Experimental results

As measured, Fe92Hf8 (amorphous, total linear term, includes large magnetic excitation contribution) is found to have a Sommerfeld coefficient of 38 ×10⁻⁴ k_B/K per atom.